First-principles data

[r2SCAN+U shifted to the HSE06 gap] Pb2Ni(PO4)2 (P21/c): onset of direct absorption at 1 per μm = 5.16 eV, calculated onset above band gap = 0.09 eV, onset of direct absorption at 10 per μm = 5.60 eV, direct absorption at 589 nm = 0.00 per μm, efficiency of an ideal solar cell 0.5 μm thick by direct absorption = 0.0 %
[r2SCAN] BaSi0.75Ge0.25O3 (P212121), random solid solution: mean nearest neighbour distances (Si–O) = 1.64 Å, mean nearest neighbour distances (Ge–O) = 1.76 Å
[r2SCAN] CuGa8 (I4/mmm): states at the Fermi level per eV per atom of its element (Cu 3d) = 0.083, states at the Fermi level per eV per atom of its element (Ga 4s) = 0.11, states at the Fermi level per eV per atom of its element (Ga 4p) = 0.20
[r2SCAN] ordered Hg0.5Zn0.5As (P42/m): shear modulus = 14 GPa, Young's modulus = 39 GPa
[r2SCAN+rVV10] TlSe-type thallium indium sulfide (I4/mcm): elastic constant (C11) = 56.6 GPa, elastic constant (C12) = 18.0 GPa, elastic constant (C13) = 18.7 GPa, elastic constant (C33) = 105 GPa, elastic constant (C44) = 12.0 GPa, elastic constant (C66) = 11.7 GPa
[r2SCAN] Ba6RhAu2In (R3): calculated band gap with spin-orbit coupling = 0.00 eV
[r2SCAN+rVV10] Sr4MnAs4 (P42/nmc): field gradient Vzz (Sr) = 2.44 ×10²¹ V/m², field gradient's asymmetry (Sr) = 0.02, quadrupole coupling size (Sr) = 18.0 MHz, highest NQR line (Sr) = 3.00 MHz, field gradient Vzz (Mn) = 1.47 ×10²¹ V/m², field gradient's asymmetry (Mn) = 0.00
[r2SCAN] La2Sc2Si2O (I4/mmm): field gradient Vzz (La) = 4.81 ×10²¹ V/m², field gradient's asymmetry (La) = 0.00, quadrupole coupling size (La) = 24.0 MHz, highest NQR line (La) = 5.14 MHz, field gradient Vzz (Sc) = -2.37 ×10²¹ V/m², field gradient's asymmetry (Sc) = 0.09
[r2SCAN] BaCaMg17 (R3m): plasma energy = 3.6 eV, root mean square Fermi speed = 0.50 ×10⁶ m/s, states of both spins at Fermi level = 0.52 per eV per atom, electron phonon coupling lambda = 0.31, transport electron phonon coupling = 0.30, phonon energy below which half of the transport coupling lies = 19 meV
[r2SCAN shifted to the HSE06 gap] bismuth scandium oxide (Pcca): refractive index at long wavelengths = 2.16, electronic permittivity = 4.65, refractive index at 589 nm = 2.22, birefringence at long wavelengths = 0.095, birefringence at 589 nm = 0.108, Abbe number = 24
[r2SCAN] ordered Hf1.5Ti1.5Al (Pmmm): energy of formation = -0.24 eV/atom
[r2SCAN] Hf2Mo2N (R-3m): volume = 15.7 Å³/atom